DFT results

| Compound | Space group | Theory | Remark | Result |
|---|---|---|---|---|
| Gd2HgSi3 | P6/mmm | PBE+U | - | total magnetic moment 0.00 μB/formula unit |
| BaCd2Sb2 | P-3m1 | r2SCAN+rVV10 | - | net magnetic moment 0.00 μB/formula unit |
| Ba4As2O | I4mm | DFT-HSE06 | - | total spin moment 0.00 μB/formula unit |
| In4Sn3Ta3S20 | Pm | DFT-r2SCAN | the magnetic order is undecided | total magnetic moment 0.90 μB per formula unit |
| VS2 | I-42d | DFT-PBE | - | magnetic moment 1.00 μB/formula unit |
| Pt2GaSe5F | P-3m1 | r2SCAN+rVV10 | - | net magnetisation per formula unit 0.00 Bohr magnetons |
| InMn4NiSe8 | F-43m | DFT-HSE06 | doubtful; another spin order may be lower | magnetic moment per formula unit 15.00 μB |
| Sr2Cr3As2O2 | I4/mmm | DFT-r2SCAN | - | magnetic moment per formula unit 0.00 μB |